Ca4AuIn [P21/m]
functional: DFT-r2SCAN
states at the Fermi level: 0.67 per eV per atom

SrMgAl [Imma]
functional: DFT-r2SCAN
states at the Fermi level: 0.59 per eV per atom

W2RhPt [P4/mmm]
functional: DFT-r2SCAN
states at the Fermi level: 0.60 per eV per atom

SrLa3Ge8 [P-4m2]
functional: DFT-r2SCAN
states at the Fermi level: 0.45 per eV per atom

Ca2BN [C2/m]
functional: r2SCAN+rVV10
states at the Fermi level: 0.29 per eV per atom

PrNiGe [Pnma]
functional: DFT-r2SCAN
states at the Fermi level: 0.90 per eV per atom

Hf5Mn4Ir [P4/mmm]
functional: DFT-r2SCAN
states at the Fermi level: 0.71 per eV per atom

Tl3Pu2ZrS6 [C2/m]
functional: r2SCAN+rVV10
states at the Fermi level: 0.44 per eV per atom

TlPb2NpO8 [Cmmm]
functional: DFT-r2SCAN
states at the Fermi level: 0.16 per eV per atom

Y5GeAs4 [I4/m]
functional: DFT-r2SCAN
states at the Fermi level: 0.36 per eV per atom

orthorhombic dinickel germanide
functional: DFT-r2SCAN
states at the Fermi level: 0.51 per eV per atom

Mn2Rh9Ir [P4/mmm]
functional: DFT-r2SCAN
states at the Fermi level: 1.00 per eV per atom